Compound  Symmetry  System  observed  Method  Result
LiIBr2  P63/mmc  +1% uniaxial strain along [1-100]  -  r²SCAN  lattice constant a 4.253 Å; lattice parameter c 16.31 Å; theoretical density 3.844 g/cm3; mean nearest-neighbour distance 2.741 Å; distance from bromine to the closest atom in its first coordination shell 2.726 Å; distance from bromine to the furthest atom in its first coordination sphere 2.810 Å
ZnRh2O4  Fd-3m  -  -  Boltzmann equation in r2SCAN  relative coherence contribution to the lattice thermal conductivity at 300 K (BTE, r2SCAN) 0.79 %; κL,max/κL,min at 300 K (r2SCAN, BTE) 1.00; lowest principal lattice thermal conductivity at 300 K from the phonon Boltzmann equation with r2SCAN force constants 52.39 W m⁻¹ K⁻¹; mean relative phonon linewidth at 300 K (BTE, r2SCAN) 0.34 %; average lattice thermal conductivity at 300 K (r2SCAN) 52.4 W m⁻¹ K⁻¹
orthorhombic Bi2S3  -  applied [010]–[100] shear of +3.6%  unstrained Bi2S3 (orthorhombic, Pnma): band gap 1.3 eV  DD-RSH-CAM  computed bandgap energy 2.12 eV
Ag2ScAlS2Te2  C2  -  -  HSE  computed bandgap energy 1.92 eV
CuIn5S8  F-43m  -  -  r2SCAN+rVV10  maximum M2 (longitudinal acoustic mode) 11.00 10⁻¹⁵ s³/kg; Brillouin figure (n⁷p²/ρv)_max 225.4 10⁻⁹ m² s/kg; pressure derivative of the average refractive index (dn/dP) -10.24 10⁻³ per GPa; max. stress optical coefficient (SOC) 13.68 per TPa
Al2SbAs  P-4m2, tetragonal  O_As  -  HSE  trap level Et − Ev (−/+) 0.85 eV; trap depth Ec − Et (−/+) 0.54 eV
InAsTe3  P21/m, monoclinic  -  -  HSE  computed bandgap energy 0.21 eV
CdGeAsP  I212121, orthorhombic  -  -  r²SCAN  high-frequency dielectric constant 12.4; vibrational part of the static dielectric constant 2.43; refractive index n 3.52; Δn 0.071; reflectivity below the band gap 0.311; αe 18.0 Å³ per formula unit